DFT results

| Crystal | Symmetry | Case | Method | Remark | Result |
|---|---|---|---|---|---|
| Sc2Pt2Al3Si | Cm, no. 8 | - | r²SCAN | - | D(EF) 0.24 per eV per atom |
| Cu3N (tricopper nitride) | Pm-3m, no. 221 | point defect H_i, in the growth that favours it most | r²SCAN with HSE06 band edges | further charges may be stable | defect formation energy at the valence band maximum (q = +1) 1.81 eV; defect formation energy at the valence band maximum (q = -1) 2.72 eV |